First-principles data

## Co6Al2C in P4/mmm
MACE-MPA-0 (machine-learned potential) results
unit cell volume: 96.62 Å³
number of atoms in the cell: 9
volume per atom: 10.74 Å³

## NaIn2SbTe2 in I-4m2
CAM-B3LYP results
unit cell volume (Z = 2): 446.5 Å³